Simulation summary

r²SCAN run on LiSr3RuO6 in R-3c, rhombohedral finished: Neel temperature = 72 K, mean field temperature = 102 K, Curie Weiss temperature = -101 K, magnon bandwidth = 18 meV, fastest magnon speed = 12 km/s, slowest magnon speed = 7.1 km/s
r²SCAN+rVV10 run on KBr in Pm-3m finished: elastic constant (C11) = 49.1 GPa, elastic constant (C12) = 7.2 GPa, elastic constant (C44) = 8.0 GPa
r²SCAN run on MnNi5Te in P4/mmm, tetragonal finished: sizes of spin moments (with spin-orbit coupling, Mn) = 3.66 μB, net spin moment (with spin-orbit coupling) = 6.14 μB per formula unit
HSE06 run on CdSc2S4 in P-42m, tetragonal finished: mean electron mass = 0.39 m_e
r²SCAN run on Ti3Cd gate on a-ZrO2 (remark: a learned potential made the glass; this method failed a lab check: effective work function on HfO₂) finished: effective work function = 3.70 eV
r²SCAN+rVV10 run on CaLa2SnN in P4/mmm, tetragonal finished: states at Fermi level with spin-orbit coupling = 0.44 per eV per atom
r²SCAN+rVV10 run on Hg3ZrS2Cl6 in P21/c (remark: without LO-TO splitting) finished: top optical phonon = 350 cm-1
G0W0+BSE run on Sr2RuH6 in Fm-3m, cubic finished: refractive index at 589 nm with excitons = 2.080
r²SCAN run on AgZnIrF6 in P-31c, trigonal finished: shear modulus = 14.6 GPa, Young's modulus = 40.2 GPa, Poisson ratio = 0.38, density = 6.19 g/cm³, hydrostatic bulk modulus = 47.1 GPa, universal anisotropy index = 1.1
LDA run on Zr3S5Se in R3 finished: calculated band gap = 0.36 eV
r²SCAN+rVV10 run on BaSnF6(10-10) (R-3)/CdO(100) (Fm-3m) junction finished: work of separation = 0.415 J/m², shortest distance across = 2.29 Å, interface dipole = 0.475 eV
r²SCAN run on Pt5Cu4Zn in P4/mmm, tetragonal finished: states at the Fermi level per eV per atom of its element (Pt 5d) = 0.57, states at the Fermi level per eV per atom of its element (Cu 3d) = 0.35, states at the Fermi level per eV per atom of its element (Zn 3d) = 0.010
r²SCAN run on NiRh5Zn6 in Immm, orthorhombic finished: colour CIELAB (L*) = 78, colour CIELAB (a*) = -2, colour CIELAB (b*) = 1, colour CIELAB (C*) = 2
r²SCAN run on Rh2O3(II)-type In2O3 finished: static permittivity = 13.5
r²SCANh run on TiPoO4 in Pnna, orthorhombic finished: volume = 12.1 Å³/atom
r²SCAN+rVV10 run on SnC5ONH4SCl in P-1, triclinic finished: electrons per atom (filled shells, S 3p) = 4.2, band centre from the valence band top (filled shells, S 3p) = -2.62 eV, electrons per atom (filled shells, Cl 3p) = 5.5, band centre from the valence band top (filled shells, Cl 3p) = -2.41 eV
r²SCAN+rVV10 run on C15H11Cl2NO2 in P-1, triclinic finished: electron mass (at 26° from a) = 2.2 m_e, electron mass (along [1−10]) = 4.4 m_e, electron mass (normal to the ab plane) = 44 m_e
r²SCAN run on WZ AlAs finished: highest phonon frequency = 398 cm-1, highest longitudinal phonon frequency at gamma = 398 cm-1, mean phonon frequency = 239 cm-1, Debye temperature of the mean phonon frequency = 459 K, widest phonon gap = 111 cm-1, zero point energy = 44.5 meV/atom; vs measured: AlAs (F-43m): zone-centre LO phonon = 404 cm⁻¹ (300 K), Debye temperature = 416 K (single crystal)
r²SCAN run on Tl4UO5 in I4/m, tetragonal finished: energy of formation = -1.82 eV/atom
r²SCAN run on V15Cr in Cmmm, orthorhombic finished: volume = 13.2 Å³/atom
r²SCAN run on Bi2CuSbS5 in Cmc21, orthorhombic finished: electrons per atom (filled shells, Bi 6s) = 1.9, band centre from the valence band top (filled shells, Bi 6s) = -10.79 eV, electrons per atom (filled shells, Bi 6p) = 2.2, electrons per atom (filled shells, Cu 3d) = 9.7, band centre from the valence band top (filled shells, Cu 3d) = -1.60 eV, electrons per atom (filled shells, Sb 5s) = 1.9
r²SCAN+U run on ZnCr2O6 in C2/m, monoclinic finished: Neel temperature = 71 K, mean field temperature = 114 K, Curie Weiss temperature = 74 K, magnon bandwidth = 88 meV, fastest magnon speed = 10 km/s, slowest magnon speed = 2.8 km/s
r²SCAN+rVV10 run on YSi(001) (Cmcm)/SrO(100) (Fm-3m) junction (remark: this method failed a lab check: work of separation) finished: work of separation = 0.786 J/m²
r²SCAN+U run on NiW3(PO4)6 in P1 (remark: without LO-TO splitting) finished: top optical phonon = 1321 cm-1